DFT (r2SCAN) gives Ti5VIr2 in P-4m2 an average QTAIM charge of Ti of 1.04 e, an average QTAIM charge of V of 0.47 e and an average QTAIM charge of Ir of -2.84 e.

r²SCAN+rVV10 predicts that CsBaVS<sub>4</sub> in Pnma has a theoretical bandgap energy of 1.7 eV.

DFT (r2SCAN) predicts that Co<sub>2</sub>Ni<sub>4</sub>Ga<sub>2</sub>C in P4/mmm has a d ln M/d ln V of 7.52 and a bulk modulus (K) of 203 GPa.

DFT (r2SCAN) gives SrSc(PO<sub>4</sub>)<sub>2</sub> in C2/m an elastic modulus c<sub>46</sub> of 1.1 GPa.

TPSS predicts that ScCoCuSn in F-43m has a density of electronic states g(E) within roughly 0.4 eV on either side of the Fermi level of 0.723 states/eV per atom.

DFT (r2SCAN) gives RbPd<sub>2</sub>H in Fd-3m a theoretical bandgap energy of 0.6 eV.

r²SCAN+rVV10 gives Fr<sub>2</sub>Li<sub>2</sub>HfTe<sub>4</sub> in C222 a V/N of 38 Å³ per atom.

r²SCAN+rVV10 gives Mg<sub>2</sub>CdN<sub>2</sub> in P-3m1 a magnetic moment of 0.0 μB/atom.

WC gives L12 TaRh<sub>3</sub> (under uniaxial strain of +2.4% in the [001] direction, other dimensions fixed) a density of electronic states g(E) within roughly 0.2 eV on either side of the Fermi level of 0.560 states/eV per atom and an average v<sub>F</sub> of 5.083 10⁵ m/s.

Stillinger-Weber (force field) predicts that Cd<sub>4</sub>SSe<sub>2</sub>Te in R3m (-1% biaxial strain parallel to (10-10)) has a lowest zone-centre optic mode frequency (negative when imaginary) of 44.85 1/cm.

r²SCAN+rVV10 predicts that Pd(111) deposited on TeO<sub>2</sub>(101) has a shortest interatomic distance across the interface of 2.16 Å and an interfacial dipole of 0.46 eV.

DFT (r2SCAN) predicts that Y<sub>11</sub>Mg<sub>9</sub>Zn<sub>4</sub> in Cmmm has a V/N of 26 Å³ per atom.

DFT (r2SCAN) predicts that W<sub>5</sub>Mo in C2/m has a formation energy of 0.0 eV atom⁻¹.

DFT (LDA) predicts that CuIrAl4 in P4/mmm (1 + 1 superlattice) has a V/N of 16 Å³ per atom.

DFT (r2SCAN) gives PbIn2S4 in Pnma (at 300 K) a lattice contribution to the thermal conductivity of 0.79 W/mK, a κ<sub>lat</sub> without phonon-isotope scattering of 0.80 W/mK, a κ<sub>lat</sub> (grain size 100 nm) of 0.73 W/mK, a lattice thermal diffusivity of 0.46 mm²/s, a constant-volume heat capacity of 1.72 MJ/(m³ K) and a heat-capacity-weighted mean anharmonic linewidth relative to frequency (%) of 5.8.

hybrid DFT (HSE06) gives Te<sub>Bi</sub> in half-Heusler YPdBi (remark: further charges may be stable) a (+1/0) level relative to the valence band maximum of 0.28 eV and a (+1/0) level's depth below the conduction band minimum of 0.02 eV.